First-principles data

Q: What does r2SCAN+rVV10 with HSE06 band edges give for rhombohedral NaInS$_{2}$(10$\bar{1}$4) grown on cubic MgAl$_{2}$O$_{4}$(110)?
A: The valence band offset E$_{v}$(NaInS$_{2}$) − E$_{v}$(MgAl$_{2}$O$_{4}$) is 2.13 eV and the conduction band offset E$_{c}$(NaInS$_{2}$) − E$_{c}$(MgAl$_{2}$O$_{4}$) is -2.33 eV.

Q: What does r2SCAN+rVV10 with HSE06 band edges give for P42/mmc PtS(101) on Fm-3m CaF2(111)?
A: The valence band offset E$_{v}$(PtS) − E$_{v}$(CaF$_{2}$) is 4.48 eV and the conduction band offset E$_{c}$(PtS) − E$_{c}$(CaF$_{2}$) is -3.44 eV.

Task: estimate the r2SCAN+rVV10 with HSE06 band edges result for monoclinic MgV$_{2}$O$_{6}$(001) grown on tetragonal SnO$_{2}$(110), lattice match 2.
Answer: valence band offset E$_{v}$(MgV$_{2}$O$_{6}$) − E$_{v}$(SnO$_{2}$) 0.322 eV and conduction band offset E$_{c}$(MgV$_{2}$O$_{6}$) − E$_{c}$(SnO$_{2}$) 1.45 eV

Q: What does r2SCAN+rVV10 with HSE06 band edges give for I4/mmm Rb2HgO2(001) on F-43m CdTe(100)?
A: The valence band offset E$_{v}$(Rb$_{2}$HgO$_{2}$) − E$_{v}$(CdTe) is -0.348 eV and the conduction band offset E$_{c}$(Rb$_{2}$HgO$_{2}$) − E$_{c}$(CdTe) is 1.75 eV.

Q: What does r2SCAN+rVV10 with HSE06 band edges give for orthorhombic YCuS$_{2}$(100) grown on SnSe(100) [Pnma], lattice match 2?
A: The valence band offset E$_{v}$(YCuS$_{2}$) − E$_{v}$(SnSe) is -0.947 eV and the conduction band offset E$_{c}$(YCuS$_{2}$) − E$_{c}$(SnSe) is 0.722 eV.

Q: What does r2SCAN+rVV10 with HSE06 band edges give for cubic BP(110) grown on rhombohedral NdAlO$_{3}$(10$\bar{1}$4) (remark: 4f levels left out)?
A: The valence band offset E$_{v}$(BP) − E$_{v}$(NdAlO$_{3}$) is 3.64 eV and the conduction band offset E$_{c}$(BP) − E$_{c}$(NdAlO$_{3}$) is -0.0857 eV.

Task: estimate the r2SCAN+rVV10 with HSE06 band edges result for M-fergusonite PrNbO$_{4}$(22$\bar{1}$) grown on wurtz-stannite Cu$_{2}$MgSiSe$_{4}$(010) (remark: 4f levels left out).
Answer: valence band offset E$_{v}$(PrNbO$_{4}$) − E$_{v}$(Cu$_{2}$MgSiSe$_{4}$) -2.65 eV and conduction band offset E$_{c}$(PrNbO$_{4}$) − E$_{c}$(Cu$_{2}$MgSiSe$_{4}$) 0.47 eV

Q: What does r2SCAN+rVV10 with HSE06 band edges give for rhombohedral La$_{4}$Ti$_{3}$O$_{12}$(01$\bar{1}$2) grown on TiO$_{2}$(101) [P4$_{2}$/mnm]?
A: The valence band offset E$_{v}$(La$_{4}$Ti$_{3}$O$_{12}$) − E$_{v}$(TiO$_{2}$) is -0.53 eV and the conduction band offset E$_{c}$(La$_{4}$Ti$_{3}$O$_{12}$) − E$_{c}$(TiO$_{2}$) is 0.60 eV.

Task: estimate the r2SCAN+rVV10 with HSE06 band edges result for cubic YNiBi(110) grown on pyrochlore-type La$_{2}$Zr$_{2}$O$_{7}$(110).
Answer: valence band offset E$_{v}$(YNiBi) − E$_{v}$(La$_{2}$Zr$_{2}$O$_{7}$) 4.72 eV and conduction band offset E$_{c}$(YNiBi) − E$_{c}$(La$_{2}$Zr$_{2}$O$_{7}$) -0.61 eV

Task: estimate the r2SCAN+rVV10 with HSE06 band edges result for cubic KMgF$_{3}$(100) grown on tetragonal K$_{2}$HgO$_{2}$(001).
Answer: valence band offset E$_{v}$(KMgF$_{3}$) − E$_{v}$(K$_{2}$HgO$_{2}$) -2.61 eV and conduction band offset E$_{c}$(KMgF$_{3}$) − E$_{c}$(K$_{2}$HgO$_{2}$) 3.90 eV

Task: estimate the r2SCAN+rVV10 with HSE06 band edges result for F-43m BP(110) on Cc Cu2SiSe3(010).
Answer: valence band offset E$_{v}$(BP) − E$_{v}$(Cu$_{2}$SiSe$_{3}$) 0.15 eV and conduction band offset E$_{c}$(BP) − E$_{c}$(Cu$_{2}$SiSe$_{3}$) 0.69 eV

Q: What does r2SCAN+rVV10 with dielectric-dependent hybrid r2SCAN band edges give for tetragonal InGaP$_{2}$(100) [zincblende (110)] grown on tetragonal AlGaAs$_{2}$(100) [zincblende (110)] (remark: not checked against measurements)?
A: The valence band offset E$_{v}$(InGaP$_{2}$) − E$_{v}$(AlGaAs$_{2}$) is -0.07 eV and the conduction band offset E$_{c}$(InGaP$_{2}$) − E$_{c}$(AlGaAs$_{2}$) is -0.03 eV.

Task: estimate the r2SCAN+rVV10 with HSE06 band edges result for I4/mmm Ca4As2O(103) on Pnma Sb2Se3(100).
Answer: valence band offset E$_{v}$(Ca$_{4}$As$_{2}$O) − E$_{v}$(Sb$_{2}$Se$_{3}$) 0.0491 eV and conduction band offset E$_{c}$(Ca$_{4}$As$_{2}$O) − E$_{c}$(Sb$_{2}$Se$_{3}$) 0.568 eV

Q: What does r2SCAN+rVV10 with HSE06 band edges give for I4/mmm PbF4(001) on F-43m SiC(110), fit 2?
A: The valence band offset E$_{v}$(PbF$_{4}$) − E$_{v}$(SiC) is -2.64 eV and the conduction band offset E$_{c}$(PbF$_{4}$) − E$_{c}$(SiC) is -1.10 eV.

Task: estimate the r2SCAN+rVV10 with HSE06 band edges result for rhombohedral BaNiF$_{6}$(11$\bar{2}$0) grown on rhombohedral NaRhO$_{2}$(10$\bar{1}$4).
Answer: valence band offset E$_{v}$(BaNiF$_{6}$) − E$_{v}$(NaRhO$_{2}$) -2.53 eV and conduction band offset E$_{c}$(BaNiF$_{6}$) − E$_{c}$(NaRhO$_{2}$) -1.79 eV

Task: estimate the r2SCAN+rVV10 with dielectric-dependent hybrid r2SCAN band edges result for chalcopyrite AgGaTe$_{2}$(101) grown on chalcopyrite AgAlTe$_{2}$(101), lattice match 2 (remark: not checked against measurements).
Answer: valence band offset E$_{v}$(AgGaTe$_{2}$) − E$_{v}$(AgAlTe$_{2}$) 0.33 eV and conduction band offset E$_{c}$(AgGaTe$_{2}$) − E$_{c}$(AgAlTe$_{2}$) -0.80 eV

Task: estimate the r2SCAN+rVV10 with HSE06 band edges result for orthorhombic ScAlO$_{3}$(100) grown on cubic PbS(110), lattice match 2.
Answer: valence band offset E$_{v}$(ScAlO$_{3}$) − E$_{v}$(PbS) -3.24 eV and conduction band offset E$_{c}$(ScAlO$_{3}$) − E$_{c}$(PbS) 2.86 eV

Task: estimate the r2SCAN+rVV10 with HSE06 band edges result for orthorhombic CsCuO(110) grown on chalcopyrite AgAlTe$_{2}$(101).
Answer: valence band offset E$_{v}$(CsCuO) − E$_{v}$(AgAlTe$_{2}$) 1.32 eV and conduction band offset E$_{c}$(CsCuO) − E$_{c}$(AgAlTe$_{2}$) 1.55 eV

Q: What does r2SCAN+rVV10 with HSE06 band edges give for cubic CdS(110) grown on cubic KMgF$_{3}$(100)?
A: The valence band offset E$_{v}$(CdS) − E$_{v}$(KMgF$_{3}$) is 3.41 eV and the conduction band offset E$_{c}$(CdS) − E$_{c}$(KMgF$_{3}$) is -4.28 eV.

Task: estimate the r2SCAN+rVV10 with HSE06 band edges result for cubic Si(100) grown on orthorhombic Sr$_{2}$Si(100).
Answer: valence band offset E$_{v}$(Si) − E$_{v}$(Sr$_{2}$Si) -0.20 eV and conduction band offset E$_{c}$(Si) − E$_{c}$(Sr$_{2}$Si) 0.12 eV

Task: estimate the r2SCAN+rVV10 with HSE06 band edges result for Fm-3m PbS(100) on Fm-3m SrS(100).
Answer: valence band offset E$_{v}$(PbS) − E$_{v}$(SrS) 1.74 eV and conduction band offset E$_{c}$(PbS) − E$_{c}$(SrS) -1.23 eV

Q: What does r2SCAN+rVV10 with HSE06 band edges give for trigonal CaMg$_{2}$Bi$_{2}$(0001) grown on tetragonal InGaAs$_{2}$(001) [zincblende (100)], lattice match 2?
A: The valence band offset E$_{v}$(CaMg$_{2}$Bi$_{2}$) − E$_{v}$(InGaAs$_{2}$) is 0.397 eV and the conduction band offset E$_{c}$(CaMg$_{2}$Bi$_{2}$) − E$_{c}$(InGaAs$_{2}$) is 0.408 eV.

Task: estimate the r2SCAN+rVV10 with HSE06 band edges result for MoSi2-type OsAl$_{2}$(001) grown on ferroelectric orthorhombic HfO$_{2}$(100).
Answer: valence band offset E$_{v}$(OsAl$_{2}$) − E$_{v}$(HfO$_{2}$) 3.53 eV and conduction band offset E$_{c}$(OsAl$_{2}$) − E$_{c}$(HfO$_{2}$) -1.47 eV

Task: estimate the r2SCAN+rVV10 with HSE06 band edges result for Fd-3m Si(100) on Fm-3m PbSe(100).
Answer: valence band offset E$_{v}$(Si) − E$_{v}$(PbSe) -0.291 eV